Calculated properties

[PBEsol+DMFT] HfZrNiSi3 [Pm, no. 6]: Sommerfeld coefficient = 12.204 mJ/(mol K²)
[PBEsol+DMFT] BaVNiAs2 [I-4m2, no. 119]: Sommerfeld coefficient = 42.135 mJ/(mol K²)
[PBEsol+DMFT] WPdSi [Pnma, no. 62]: Sommerfeld coefficient = 2.760 mJ/(mol K²)
[PBEsol+DMFT] NiSc2O [R3m]: Sommerfeld coefficient = 6.452 mJ/(mol K²)
[PBEsol+DMFT] Fe4Co [P-3m1, no. 164]: Sommerfeld coefficient = 23.180 mJ/(mol K²)
[PBEsol+DMFT] Co4Ag3 [I4/mmm, no. 139], cell parameters taken from Ir4Ag3: Sommerfeld coefficient = 239.12 mJ/(mol K²)
[PBEsol+DMFT] Ta2TiSi3C6 [P3m1]: Sommerfeld coefficient = 14.89 mJ/(mol K²)
[PBEsol+DMFT] Nb2Co4AlGa [P4/mmm, no. 123], P4/mmm configuration, 33% heteroatomic pairs: Sommerfeld coefficient = 18.008 mJ/(mol K²)